| crystal | symmetry | theory | B_0 [GPa] | experiment |
|---|---|---|---|---|
| Zr4Zn3 | P6/mmm | DFT-r2SCAN | 103 | - |
| MgZnSe2 | Pmc21 | PET-OMAD-S (machine-learned potential) | 53 | - |
| Ba4Mn4SiO3(PO4)(P2O7)3 | P1 | r²SCAN+U | 61 | - |
| Ca3Au2AgIn3 | P-62m | PET-OMAD-S (machine-learned potential) | 57 | - |
| SrCaMnF6 | P312 | r²SCAN+U | 65 | - |
| iridium triarsenide | Im-3 | B3LYP | 128 | bulk modulus 150 GPa (skutterudite) |
| Gd3NCl6 | P-1 | DFT-r2SCAN | 35 | - |
| Au2Ag3NiIn2 | Amm2 | MACE-MPA-0 (machine-learned potential) | 94 | - |
| K2Ni3Se4 | Fddd | DFT-r2SCAN | 26 | - |
| GdIr3B2 | P6/mmm | DFT-r2SCAN | 263 | - |
| Ca5Al | C2/m | DFT-r2SCAN | 20 | - |
| Zr6OS | R-3 | DFT-r2SCAN | 122 | - |